Si4 Ti1 V1 (F222), -3% (001) biaxial strain | r2SCAN | largest V–ligand distance in the first coordination shell: 2.649 Å | (001) out-of-plane strain: 1.015 %